Calculated properties

r2SCAN+rVV10 with HSE06 band edges gives I4/m Hf5Te4(110) on Pnma SrTa2O6(100) (remark: this method failed a lab check: a barrier's change between two metals on one substrate) an electron barrier height of 0.05 eV and a hole barrier height of 4.75 eV. r2SCAN with HSE06 band edges predicts that a Pt2Si contact on Si(110), with interfacial Se (remark: this method failed its lab check) has an electron barrier height of 0.34 eV and a hole barrier height of 0.78 eV. r2SCAN with HSE06 band edges predicts that a Ta3Au contact on ZnO(10-10) (remark: this method failed its lab check) has an electron barrier height of -0.28 eV and a hole barrier height of 2.78 eV. r2SCAN+rVV10 with HSE06 band edges gives Pnnm CuSe2(010) on P-1 In4Sn3O12(001) (remark: this method failed a lab check: a barrier's change between two metals on one substrate) an electron barrier height of -0.04 eV and a hole barrier height of 2.82 eV. r2SCAN+rVV10 with HSE06 band edges gives body-centered tetragonal In(001) on top of orthorhombic Ag2GeS3(110) (remark: this method failed a lab check: a barrier's change between two metals on one substrate) an electron barrier height of 0.501 eV and a hole barrier height of 1.12 eV. DFT (r2SCAN) predicts that nickel replacing titanium at the interface of C54 TiSi2(010) on Si(001) (1.35×10¹⁴ per cm²) (remark: another sort of site lies lower; an idealized interface; this method failed its lab check) has an electron SBH of 0.37 eV and a ΦBp of 0.41 eV. r2SCAN with HSE06 band edges predicts that a Hf2Ni contact on O-terminated diamond(100) (remark: this method failed its lab check) has an electron barrier height of 2.77 eV and a hole barrier height of 2.53 eV. r2SCAN+rVV10 with HSE06 band edges predicts that Fm-3m ZrC(100) on F-43m ZnS(110), fit 2 (remark: this method failed a lab check: a barrier's change between two metals on one substrate) has an electron barrier height of 1.61 eV and a hole barrier height of 1.79 eV. r2SCAN with HSE06 band edges gives an α-FeSi2 contact on Si(110), with interfacial P (remark: this method failed its lab check) an electron barrier height of 0.21 eV and a hole barrier height of 0.91 eV. r2SCAN with hybrid band edges gives the a-Sc0.6Al0.4O0.91N0.39–GaN interface (remark: a learned potential made the glass; this method failed a lab check: barrier for electrons) a ΔEc (Sc0.6Al0.4O0.91N0.39 relative to GaN) of 1.58 eV. r2SCAN+rVV10 with HSE06 band edges predicts that Fm-3m ScSe(100) on P-3m1 Nd2O3(0001) (remark: this method failed a lab check: a barrier's change between two metals on one substrate; 4f levels left out) has an electron barrier height of 1.14 eV and a hole barrier height of 4.13 eV. r2SCAN+rVV10 with HSE06 band edges predicts that Y(0001) on C(110) (diamond structure) has an electron barrier height of 4.15 eV. r2SCAN with HSE06 band edges predicts that an IrSi contact on AlGaSb2(001) (remark: this method failed a lab check: a barrier's change between two contacts on one III–V crystal; this method failed a lab check: a barrier's change between two nitrides or other such compounds on Si or Ge) has an electron barrier height of 0.349 eV and a hole barrier height of 0.499 eV. r2SCAN+rVV10 with HSE06 band edges predicts that rutile IrO2(100) on top of cubic CeO2(110) (remark: this method failed a lab check: a barrier's change between two metals on one substrate) has an electron barrier height of 1.13 eV and a hole barrier height of 2.35 eV. r2SCAN with HSE06 band edges gives a TaSi2 contact on AlSb(001) (remark: this method failed a lab check: a barrier's change between two contacts on one III–V crystal; this method failed a lab check: a barrier's change between two nitrides or other such compounds on Si or Ge) an electron barrier height of 0.982 eV and a hole barrier height of 0.589 eV. r2SCAN with HSE06 band edges gives a VIr3 contact on InAlAs2(001) (remark: this method failed its lab check) an electron barrier height of 0.55 eV and a hole barrier height of 0.81 eV. r2SCAN with HSE06 band edges predicts that a Re3B contact on Ge(100) (remark: this method failed its lab check) has an electron barrier height of 0.58 eV and a hole barrier height of 0.07 eV. r2SCAN+rVV10 with HSE06 band edges predicts that monoclinic Ni3Sn4(001) on top of cubic CsH(100) (remark: this method failed a lab check: a barrier's change between two metals on one substrate) has an electron barrier height of 0.92 eV and a hole barrier height of 2.30 eV.